DFT results

Q: What does r2SCANh give for Ra2HgWO6 (Fm-3m)?
A: The total spin moment is 0.00 μB per formula unit.

Task: estimate the DFT (r2SCAN) result for LiNb<sub>3</sub>Ir<sub>3</sub>Ga<sub>3</sub> (I-4m2, #119).
Answer: magnetic moment 0.00 μB/formula unit

Task: estimate the DFT-PBE result for RbIrGe (P4/nmm, #129).
Answer: total magnetic moment 0.00 μB/formula unit

Task: estimate the DFT (r2SCAN) result for Ti2RuOs (Fm-3m).
Answer: net moment 0.00 μB/formula unit

Task: estimate the DFT (r2SCAN) result for GdMo<sub>2</sub>SbO<sub>9</sub> (C2/c, #15).
Answer: magnetic moment 7.00 μB/formula unit

Task: estimate the HSE06+D3 result for AuSCl (P2<sub>1</sub>/m, #11).
Answer: net magnetic moment 0.00 μB per formula unit

Q: What does rMS-RPBEl give for Ta<sub>3</sub>TiMn<sub>8</sub>Al<sub>4</sub> (Pm-3m, #221) (remark: doubtful; another spin order may be lower)?
A: The total magnetization per formula unit is 9.00 μ_B.

Q: What does DFT-PBEsol give for BaTi<sub>2</sub>HfO<sub>6</sub> (R32, #155) (remark: another spin order may be lower)?
A: The net magnetic moment is 1.40 μB per formula unit.

Task: estimate the DFT-PBEsol result for K<sub>4</sub>RuO<sub>4</sub> (C2/m, #12) (remark: another spin order may be lower).
Answer: magnetic moment per formula unit 2.00 μB

Task: estimate the DFT (r2SCAN) result for Th<sub>2</sub>RuPtSb<sub>4</sub> (P-4m2, #115) (remark: the magnetic order is undecided).
Answer: magnetic moment 1.43 μB/formula unit

Q: What does r2SCAN+rVV10 give for AuSnO(BO<sub>3</sub>) (P-1, #2)?
A: The net magnetic moment is 0.00 μB per formula unit.

Q: What does DFT (r2SCAN) give for NbFeRuIr (Pmmm, #47)?
A: The magnetic moment is 0.00 μB per formula unit.

Task: estimate the DFT (r2SCAN) result for PbBi<sub>6</sub>O<sub>12</sub> (R-3, #148).
Answer: total magnetic moment 1.95 μB per formula unit

Q: What does r2SCAN+rVV10 give for KAsF<sub>6</sub> (R-3m, #166)?
A: The total magnetic moment is 0.00 μB/formula unit.

Task: estimate the DFT (r2SCAN) result for Ba2CeO4 (Pbam).
Answer: net magnetic moment 0.00 μB/formula unit

Q: What does DFT-PBE give for Mn3SeO6 (R-3) (remark: another spin order may be lower)?
A: The magnetic moment per formula unit is 13.0 μB.